- Ag2GaMg5 [Pbam]: r2SCAN silver electric field gradient (V_zz) 1.59 ×10²¹ V/m², EFG asymmetry (Ag) 0.27, gallium electric field gradient (V_zz) 5.61 ×10²¹ V/m², EFG asymmetry (Ga) 0.16, Ga quadrupolar coupling magnitude 23.2 MHz, max. NQR freq. (Ga) 11.6 MHz
- AgAl3Sb2Te2 [P-4m2], light: sun, lifetime: 1, gap: HSE06, bands: semilocal: HSE06, with r2SCAN's spin-orbit correction theoretical energy gap of the cell's light-absorbing material 1.41 eV
- GaMn2 [I4/mmm]: PBEsol+DMFT largest lasting magnetic moment of any d shell in the paramagnetic regime 0.558 μ_B, max. instantaneous d moment 2.091 μ_B, m*/m_band 1.662
- AlCaCuNi [R3m]: r2SCAN volume-normalized absorption cross section of a small nanosphere in water (400–700 nm) 28 μm²/μm³, volume-normalized absorption cross section of a small nanosphere in water (700–1350 nm) 5.7 μm²/μm³
- delafossite copper tantalum nitride, positive charge carriers (holes): HSE06 with spin–orbit coupling Seebeck coefficient S at T = 900 K and doping concentration 1e+18 cm⁻³ 689 μV K⁻¹, Seebeck coefficient S at T = 900 K and doping concentration 1e+19 cm⁻³ 495 μV K⁻¹, Seebeck coefficient S at T = 900 K and doping concentration 1e+20 cm⁻³ 326 μV K⁻¹, Seebeck coefficient S at T = 900 K and doping concentration 1e+21 cm⁻³ 200 μV K⁻¹
- HfN4Ta2 [Cmcm]: r2SCAN reflectivity for light of wavelength 450 nm 22 %, reflectivity for light of wavelength 550 nm 31 %, reflectivity for light of wavelength 633 nm 39 %, reflectivity for light of wavelength 650 nm 40 %
- La2PdAu2 [C2/m]: r2SCAN elastic stiffness constant C44 25.9 GPa, elastic stiffness constant C55 27.9 GPa, elastic stiffness constant C66 19.2 GPa, elastic stiffness constant C15 15.8 GPa, elastic stiffness constant C25 11.5 GPa, elastic stiffness constant C35 8.7 GPa
- Al4FePd3 [P4/mmm]: SevenNet-0 (machine-learned potential) minimum optical phonon frequency ω_min at the Γ point (imaginary modes negative) 55.28 cm⁻¹
- BiSb3O9 [P21/m]: r2SCAN shifted to the HSE06 gap principal index of refraction at λ = 589 nm with vibration direction 17° from c 2.08, n_b(589 nm) 2.13, index of refraction at 21° to the a-axis for a wavelength of 589 nm 2.17
- C10H12CoNO7P [P-1]: r2SCAN+rVV10 magnetic moment per atom 0.00 μ_B/atom
- MgO6Rh2Sn [R3]: r2SCAN (remark: signs depend on the cell's orientation) piezo constant e11 -0.02 C/m2, piezo constant e14 -0.01 C/m2, piezo constant e15 -0.36 C/m2, piezo constant e22 -0.28 C/m2, piezo constant e31 -0.28 C/m2, piezo constant e33 0.39 C/m2
- Zn2GeSiP4 [I-4], P vacancy: r2SCAN with HSE06 band edges no. of unpaired e⁻ (charge +1) 0.00, no. of unpaired e⁻ (charge 0) 1, no. of unpaired e⁻ (charge -1) 0.00
- Au3LaPd2 [Imm2]: r2SCAN volume-normalized absorption cross section of a small nanosphere in water (400–700 nm) 15 μm²/μm³, volume-normalized absorption cross section of a small nanosphere in water (700–1350 nm) 3.4 μm²/μm³
- HgI6InZr [P312]: r2SCAN+rVV10 maximum sphere-projected spin moment 0.24 μ_B
- zinc-blende GeSi [F-43m], (210) surface: r2SCAN surface energy per unit area 1.41 J/m2
- Al5CaCu6 [Fddd]: r2SCAN optical dielectric constant (real part, 633 nm) -5.6, imaginary part of the dielectric constant at a wavelength of 633 nm 25
- Cu2La2Sn3 [Cmcm]: r2SCAN elastic stiffness constant C44 40.0 GPa, elastic stiffness constant C55 58.7 GPa, elastic stiffness constant C66 45.8 GPa
- SeTeZn2 [P3m1], Se-on-Zn antisite (Se_{Zn}), site 1b at 1/3 2/3 0.47, in the growth that favours it most: r2SCAN+rVV10 with HSE06 band edges (remark: further charges may be stable) ΔE_f(q = +2) with the Fermi energy at the VBM 2.12 eV, ΔE_f(q = +1) with the Fermi energy at the VBM 2.17 eV, ΔE_f(q = 0) with the Fermi energy at the VBM 2.46 eV, ΔE_f(q = -1) with the Fermi energy at the VBM 3.55 eV, ΔE_f(q = -2) with the Fermi energy at the VBM 4.45 eV
- Ca4SeTe3 [R3m]: HSE06 minimum optical phonon frequency ω_min at the Γ point (imaginary modes negative) 17.72 cm⁻¹
- SbSnV6 [Pm-3]: r2SCAN volume 14.9 Å^3/atom
- NbW3 [Fm-3m]: phonons alone in r2SCAN, at 300 K electron mean free path λ at 300 K (r2SCAN) 20.8 nm
- FeRh3Sc4 [Im-3m], double counting: fixed, bands: r2scan, kelvin: 600: r2SCAN+DMFT at 600 K with a fixed double counting, paramagnetic paramagnetic DMFT band gap 0.0 eV, correlation-induced mass enhancement calculated with DMFT 1.12, γ per formula unit (DMFT) 7.0 mJ/(mol K²), largest long-lived local moment along one axis in paramagnetic DMFT 0.20 μ_B, maximum root-mean-square z component of the instantaneous local moment in DMFT 1.59 μ_B
- Sr2SCl2 [R-3m]: HSE06+D3 volume 30.3 Å^3/atom
- Sb2Se [C2/m]: r2SCAN+rVV10 partial DOS of Sb 5s states at E_F per eV and Sb atom 0.060, partial DOS of Sb 5p states at E_F per eV and Sb atom 0.30, partial DOS of Se 4p states at E_F per eV and Se atom 0.19
- yttrium sesquitelluride [C2/c]: r2SCAN+rVV10 shifted to the HSE06 gap theoretical absorption onset energy minus bandgap 0.67 eV, photon energy at which the direct absorption coefficient reaches 10 μm⁻¹ 2.30 eV, absorption coefficient at 589 nm from direct transitions 2.0 per μm, maximum theoretical PV efficiency for a 0.5-micrometer-thick absorber (direct absorption only) 15.3 %
- AlAs12In14Sb3 [I-4], start: r²SCAN: GW (G0W0 from r2SCAN) theoretical band gap E_g 0.36 eV
- HoK2SmTe4 [P2/m]: HSE06 (remark: 4f levels left out) theoretical lowest direct bandgap 1.87 eV, theoretical E_gap with SO coupling 1.57 eV, theoretical min. direct gap (incl. SOC) 1.57 eV
- Fe(110) on Al2O3(01−12) (corundum structure): r2SCAN+rVV10 (remark: this method failed a lab check: a work of adhesion's change between two substrates) ideal work of separation 1.65 J/m2, work of adhesion (capped at twice the metal surface energy) 1.65 J/m2, contact angle 115 degrees [expt.: Fe on Al2O3 (α): work of adhesion = 0.8 J/m² (solid gamma-Fe, hydrogen atmosphere, high temperature, contact angle)]
- Zr3Si (110) (P42/n) on a Ti2O3 (01-12) (R-3c) substrate: r2SCAN+rVV10 ideal work of separation 2.77 J/m2, shortest film–substrate distance 2.18 Å, ΔΦ (Zr3Si relative to Ti2O3) 0.84 eV
- GaNd2Te [Cmcm]: HSE06 (remark: 4f levels left out) theoretical band gap E_g 0.00 eV
- Cd2HgSeTe2 [Cmc21]: r2SCAN unit-cell edge length a 13.62 Å, b-axis length 7.855 Å, lattice parameter c 7.444 Å
- Al3GaLa2Pd4 [P-4m2]: r2SCAN bare plasma frequency ω_pl 4.25 eV, RMS Fermi velocity 4.45 ×10⁵ m/s, ρ_0λ product 13.3 ×10⁻¹⁶ Ω m², plasma frequency along the direction where it is lowest 2.56 eV, Drude plasma energy (maximum over directions) 4.88 eV, resistivity × MFP along the best axis 10.0 ×10⁻¹⁶ Ω m²